Ag2Cl5KNa2 (space group I4/mmm, no. 139) was studied in PBEsol, where its unit cell volume equals 451.0 Å³ and its number of formula units Z equals 2.
AuMgPd2 (space group P4/mmm, no. 123) was studied in PBEsol, where its conventional cell volume equals 61.95 Å³ and its number of atoms in the cell equals 4.
W2CoPt (space group Pmm2) was studied in PET-OMat-S (machine-learned potential), where its unit cell volume (4 atoms) equals 57.95 Å³ and its volume per atom equals 14.49 Å³.
Within r2SCAN+U+rVV10, sodium manganese trichloride (space group R-3, no. 148) is found to have a volume of the unit cell (hexagonal axes, Z = 6) of 686.7 Å³.
defect chalcopyrite zinc gallium selenide was studied in PBE0, where its unit cell volume (14 atoms) equals 341.9 Å³.
Within HSE06+D3, Pr2S2Se (space group Pnma, no. 62) is found to have a volume of the unit cell (Z = 4) of 481.8 Å³.
Ge3N4O2Si (space group P1, no. 1) was studied in PBE, where its unit cell volume equals 137.1 Å³ and its number of formula units Z equals 1.
Ga7PSb6 (space group I-4m2, no. 119) was studied in r2SCAN, where its unit cell volume (Z = 2) equals 769.8 Å³.
Ba4CuMnRh4 (space group P2/m, no. 10) was studied in r2SCAN+rVV10, where its cell volume (Z = 1) equals 309.5 Å³.
Ti2RuCu (space group P4/mmm) was studied in r2SCAN, where its cell volume V equals 57.53 Å³ and its number of formula units Z equals 1.
Within rev-vdW-DF2, TaNb2WS8 (space group Imm2) is found to have a cell volume V (24 atoms) of 449.0 Å³.
K2UTcO6 (space group P4/mmm) was studied in r2SCAN, where its cell volume V equals 138.7 Å³ and its number of formula units Z equals 1.
Nb2ScSiSn2Zr2 (space group Ima2, no. 46) was studied in r2SCAN, where its unit cell volume equals 636.2 Å³, its number of atoms in the cell equals 32 and its volume per atom equals 19.88 Å³.
Within MACE-MPA-0 (machine-learned potential), O4SbY (space group I4_1/amd, no. 141) is found to have a conventional cell volume (Z = 4) of 364.1 Å³.
thallium hexachlorostannate (space group Fm-3m, no. 225) was studied in PET-OMAD-S (machine-learned potential), where its volume of the conventional unit cell (Z = 4) equals 964.8 Å³.
CuPd7 (space group Fm-3m, no. 225) was studied in GFN1-xTB (tight binding), where its unit cell volume equals 495.4 Å³ and its number of formula units Z equals 4.